Computed values

Within r2SCAN, Zr2PtGa2 (space group P4/mbm, No. 127) is found to have an absorption cross section per unit volume of a small sphere in water from 400 to 700 nm of 12 μm²/μm³ and an absorption cross section per unit volume of a small sphere in water from 700 to 1350 nm of 4.3 μm²/μm³.
Within r2SCAN, Ba2MgSn7 (space group P-4m2, No. 115) is found to have an absorption cross section per unit volume of a small sphere in water from 400 to 700 nm of 13 μm²/μm³ and an absorption cross section per unit volume of a small sphere in water from 700 to 1350 nm of 3.8 μm²/μm³.
ZrPt2In7 (space group I4/mmm, No. 139) was studied in r2SCAN, where its absorption cross section per unit volume of a small sphere in water from 400 to 700 nm equals 13 μm²/μm³ and its absorption cross section per unit volume of a small sphere in water from 700 to 1350 nm equals 5.5 μm²/μm³.
Within r2SCAN, La3Ru2Pd (space group P4/mmm, No. 123) is found to have an absorption cross section per unit volume of a small sphere in water from 400 to 700 nm of 13 μm²/μm³ and an absorption cross section per unit volume of a small sphere in water from 700 to 1350 nm of 5.1 μm²/μm³.
Sc3PdAg2 (space group P4/mmm) was studied in r2SCAN, where its absorption cross section per unit volume of a small sphere in water from 400 to 700 nm equals 29 μm²/μm³ and its absorption cross section per unit volume of a small sphere in water from 700 to 1350 nm equals 9.3 μm²/μm³.
Within r2SCAN, Ca3Ir4Si4 (space group Immm, No. 71) is found to have an absorption cross section per unit volume of a small sphere in water from 400 to 700 nm of 19 μm²/μm³ and an absorption cross section per unit volume of a small sphere in water from 700 to 1350 nm of 5.3 μm²/μm³.
SrCu3S3 (space group R-3, No. 148) was studied in r2SCAN, where its absorption cross section per unit volume of a small sphere in water from 400 to 700 nm equals 2.8 μm²/μm³ and its absorption cross section per unit volume of a small sphere in water from 700 to 1350 nm equals 16 μm²/μm³.
Within r2SCAN, Sc6RhCu2 (space group Immm, No. 71) is found to have an absorption cross section per unit volume of a small sphere in water from 400 to 700 nm of 20 μm²/μm³ and an absorption cross section per unit volume of a small sphere in water from 700 to 1350 nm of 5.1 μm²/μm³.
CrPd4PtP (space group P4/mmm, No. 123) was studied in r2SCAN, where its absorption cross section per unit volume of a small sphere in water from 400 to 700 nm equals 14 μm²/μm³ and its absorption cross section per unit volume of a small sphere in water from 700 to 1350 nm equals 4.8 μm²/μm³.
CaBe2Ge2-type NdNi2As2 was studied in r2SCAN, where its absorption cross section per unit volume of a small sphere in water from 400 to 700 nm equals 17 μm²/μm³ and its absorption cross section per unit volume of a small sphere in water from 700 to 1350 nm equals 7.0 μm²/μm³.
BaMg4In2 (space group R-3m) was studied in r2SCAN, where its absorption cross section per unit volume of a small sphere in water from 400 to 700 nm equals 13 μm²/μm³ and its absorption cross section per unit volume of a small sphere in water from 700 to 1350 nm equals 4.0 μm²/μm³.
Within r2SCAN, Ca12MgZn6 (space group Im-3) is found to have an absorption cross section per unit volume of a small sphere in water from 400 to 700 nm of 57 μm²/μm³ and an absorption cross section per unit volume of a small sphere in water from 700 to 1350 nm of 4.1 μm²/μm³.